{"formula": "ferric molybdate", "sg": "#60", "xc": "DFT (r2SCAN)", "net magnetic moment [μB per formula unit]": 0.00}
{"formula": "FeNi4Ir2", "sg": "#12", "xc": "DFT (r2SCAN)", "magnetic moment [μB per formula unit]": 7.25}
{"formula": "Ba21W6MoO42", "sg": "#148", "xc": "r2SCANh", "total magnetic moment per formula unit [μB]": 0.00}
{"formula": "TiV2Co9", "sg": "#164", "xc": "DFT (r2SCAN)", "net magnetic moment [μB/formula unit]": 6.53}
{"formula": "AgAsSe3", "sg": "#139", "xc": "r2SCAN+rVV10", "net magnetic moment [μB/formula unit]": 0.00}
{"formula": "HfTi4O10", "sg": "#113", "xc": "r2SCAN+U", "M_tot [μB per formula unit]": 0.00}
{"formula": "Mg4Cr4P4Br3Cl", "sg": "#44", "xc": "DFT-PBEsol", "remark": "another spin order may be lower", "M_tot [μB per formula unit]": 16.0}
{"formula": "LaIrCu", "sg": "#62", "xc": "DFT (r2SCAN)", "total spin moment per formula unit [μB]": 0.00}